First-principles data

BSE on r²SCAN gives Ca2VN3 (C2/c) a N K-edge linear dichroism of 2.51 Mb and a redshift of the first nitrogen K-edge peak from the conduction band onset by the Bethe-Salpeter equation of 0.7 eV.